Simulation summary

Formula	Space group	System	Theory	Remark	Result
hexagonal Li2O2	P63/mmc	holes	PBEsol on HSE06 bands + spin-orbit coupling	At their thermal speed the carriers would travel less than 0.5 nm between collisions, so transport in bands, which the calculation assumes, doesn't hold	μ_drift (300 K) 3.5 cm² V⁻¹ s⁻¹; weighted mobility (T = 300 K) 87 cm² V⁻¹ s⁻¹; diffusivity D (T = 300 K) 0.090 cm²/s; transport relaxation time τ at 300 K 7.7 fs; acoustic-phonon resistivity share ρ_ac/ρ to the nearest 5% 5; conductivity effective mass at 300 K 3.8 m₀
Pt(111) on top of SrZn2As2(0001)	-	-	r2SCAN+rVV10	-	minimum interfacial distance 2.45 Å; interface dipole (ID) 1.61 eV
CaY5Al4	P4/mmm	-	DFT-r2SCAN	-	hull distance 58 meV/atom; crystal binding energy relative to isolated atoms 4.04 eV atom⁻¹; mass density 3.74 g cm⁻³
Rh2CrGa	P4/mmm	-	DFT-r2SCAN	-	R at λ = 450 nm 48 %; R at λ = 550 nm 53 %; R at λ = 633 nm 53 %; R at λ = 650 nm 53 %
Hf2Pd2Au	Cmcm	-	DFT-r2SCAN	-	mass density 14.24 g cm⁻³; energy relative to competing phases 33 meV/atom; crystal binding energy relative to isolated atoms 5.59 eV atom⁻¹; DOS(E_F) 0.50 per eV per atom
Fe7Pb	I4/mmm	-	DFT-PBEsol	-	DOS within ~0.2 eV of E_F 0.753 states/eV per atom; DOS spin polarization near E_F -23.16 %; maximum site-projected spin moment 2.480 μ_B
HfZrIr2Co2In2	P-4m2	-0.8% biaxial strain in the (001) plane	SevenNet-0 (machine-learned potential)	-	strain energy E_s 0.286 meV/atom; mean in-plane stress (negative in compression) -0.322 GPa
Si0.83Sr0.17O0.51N0.88 glass	-	-	r2SCAN with HSE06's shift	a learned potential made the glass	calculated optical band gap E_g from the Tauc plot 4.712 eV; RI at 633 nm 1.858
R3c BiFeO3(11-20) on F-43m SiGe(110)	-	-	r2SCAN+rVV10 with HSE06 band edges	-	valence band discontinuity ΔE_v (positive if higher in BiFeO3) -2.70 eV; conduction band discontinuity ΔE_c (positive if higher in BiFeO3) -0.33 eV
Rb2Li14Pb3O14	Immm	-	DFT-r2SCAN	-	Rb RMS displacement per axis at 298 K 0.139 Å; Li RMS displacement per axis at 298 K 0.109 Å; Pb RMS displacement per axis at 298 K 0.066 Å; O RMS displacement per axis at 298 K 0.088 Å
La7In3	Immm	-	DFT-r2SCAN	-	orbital-resolved DOS at E_F for La 5d (eV⁻¹ per La atom) 1.04; orbital-resolved DOS at E_F for La 4f (eV⁻¹ per La atom) 0.12; orbital-resolved DOS at E_F for In 5s (eV⁻¹ per In atom) 0.018; orbital-resolved DOS at E_F for In 5p (eV⁻¹ per In atom) 0.33
B2AsP	I-42d	electrons in the conduction band	HSE06 + spin-orbit coupling	-	maximum S²σ/τ at 300 K 17 ×10¹⁰ W/(m K² s); maximum S²σ/τ at 600 K 45 ×10¹⁰ W/(m K² s); maximum S²σ/τ at 900 K 83 ×10¹⁰ W/(m K² s)
BaPbF6 (barium hexafluoroplumbate)	R-3m	-	DFT-r2SCAN	-	minimum optical phonon frequency ω_min at the Γ point (imaginary modes negative) -63.65 1/cm; mean electronic dielectric constant ε_∞ 2.502; long-wavelength index of refraction (isotropic average) 1.582; Δn (n_e − n_o) 0.058
WSeS on MoTeS	-	-	r2SCAN+rVV10 with HSE06 band edges	-	conduction band discontinuity ΔE_c (positive if higher in WSeS) 0.726 eV
W3MoS8	P-6m2	vacancy on the W sublattice (V_W), 1a (0, 0, 0), allowed μ_i giving the lowest defect ΔH_f	r2SCAN+rVV10 with HSE06 band edges	-	charge-state 0 formation energy (E_F at the VB maximum) 4.06 eV; charge-state -1 formation energy (E_F at the VB maximum) 4.43 eV; charge-state -2 formation energy (E_F at the VB maximum) 5.39 eV
LiIrSn4	I4/mcm	-	PBEsol+DMFT at 600 K with a fixed double counting, paramagnetic	-	band gap of the paramagnetic state from DMFT 0.0 eV; m*/m_DFT from DMFT 1.03; γ_DMFT per f.u. 3.9 mJ/(mol K²); largest equal-time local moment along one axis in DMFT 1.24 μ_B; largest persistent on-site moment along one axis in the paramagnetic DMFT solution 0.07 μ_B
Lu3Al7	Cmmm	-	MACE-MPA-0 (machine-learned potential)	-	E_form -0.28 eV atom⁻¹
HfSi2(021) on top of BaMgF4(010)	-	-	r2SCAN+rVV10	-	minimum interfacial distance 2.08 Å; interface dipole (ID) 0.679 eV
ThRu3B2	P6/mmm	-	DFT-r2SCAN	-	average Bader volume of Th 19.2 Å^3; average Bader volume of Ru 15.2 Å^3; average Bader volume of B 8.1 Å^3
BaCa3Zn2	P4mm	at the lattice parameters of BaSr3Zn2	DFT-r2SCAN	-	minimum optical phonon frequency ω_min at the Γ point (imaginary modes negative) 32.74 1/cm
amorphous WO3	-	F on O's site	DFT-HSE06	this method missed its lab check; a learned potential made the glass	σ of the vertical level E − E_V over sites, q = 0 → +1 0.23 eV
MgBe2Se3	Cc	-	DFT-r2SCAN	-	shear modulus G 35.7 GPa; Young modulus 90.9 GPa; lateral contraction ratio ν 0.27; mass density 3.88 g cm⁻³; bulk modulus under hydrostatic loading 67.0 GPa; A_U 0.55
Nb16MoRh15	I4/mmm	-	HISS	-	DOS within ~0.4 eV of E_F 0.680 states/eV per atom
KAmO2(CO3)	P6_3/mmc	-	r2SCAN shifted to the HSE06 gap	-	calculated onset energy in excess of the band gap E_g 0.16 eV; absorption threshold for vertical transitions at α = 10 μm⁻¹ 2.62 eV; direct optical absorption coefficient α at λ = 589 nm 0.00 per μm; η_max of an ideal 0.5 μm thick solar cell (direct transitions only) 9.1 %
Ag8Al3	C2/m	-	DFT-r2SCAN	-	minimum silver–aluminum bond distance d_min 2.79 Å
NbSe5	C2/m	-	rev-vdW-DF2	-	E_form -0.42 eV atom⁻¹
NaY2SbO6	R3	-	r2SCAN + spin-orbit coupling	-	VB spin splitting 13 meV; conduction-electron spin splitting 0.00 meV
CaSbS2F	P4/nmm	recoil-free γ-ray resonance absorption by antimony-121	r2SCAN+rVV10	-	Sb Mössbauer shift δ (w.r.t. InSb) -5.91 mm/s; Sb quadrupole coupling constant 9.64 mm/s; principal EFG component V_zz at the Sb site -22.0 ×10²¹ V/m²; η of the EFG at Sb 0.00
Ti2PtSe6	C2/m	at p = 3 GPa	HSE06+D3(BJ)	-	calculated band gap 0.00 eV
MnPt5As	P4/mmm	-	DFT-r2SCAN	-	average Bader volume of Mn 9.7 Å^3; average Bader volume of Pt 17.6 Å^3; average Bader volume of As 12.8 Å^3
LaSe(100) on top of cubic HfO2(111)	-	-	r2SCAN+rVV10	-	minimum interfacial distance 2.42 Å; interface dipole (ID) -0.426 eV
Sc5Ir4Zn	P4/mmm	-	DFT-r2SCAN	-	small-sphere absorption in water over the 400–700 nm range 22 μm²/μm³; small-sphere absorption in water over the 700–1350 nm range 3.9 μm²/μm³